Within PBEsol+DMFT, tetragonal Ni3Se4V [No. 111] (+2% equibiaxial strain in (001)) is found to have a calculated energy gap of 0.00 eV. Within r2SCAN+rVV10, Au(111) on VB(101) (CrB structure) is found to have a separation work of 2.74 J m⁻², a W_adh (upper limit 2 × metal surface energy) of 2.45 J m⁻², a wetting angle of 0 degrees and a film–substrate separation of 1.83 Å.